{"formula": "Li2CoH7", "sg": "Fmm2, no. 42", "xc": "DFT-r2SCAN", "volume of the conventional unit cell (Z = 4) [Å³]": 273.2, "volume per atom [Å³]": 6.830}
{"formula": "rhombohedral arsenic telluride", "xc": "DFT (LDA)", "unit cell volume (hexagonal axes, 15 atoms) [Å³]": 397.9, "volume per atom [Å³]": 26.53}
{"formula": "CaCuAs", "sg": "P6_3/mmc, no. 194", "xc": "r2SCAN+rVV10", "cell volume V [Å³]": 117.3, "number of formula units Z": 2}
{"formula": "K2Ca(CO3)2", "sg": "R-3m", "xc": "DFT-PBE", "conventional cell volume (hexagonal axes) [Å³]": 475.9, "number of atoms in the cell": 33, "volume per atom [Å³]": 14.42}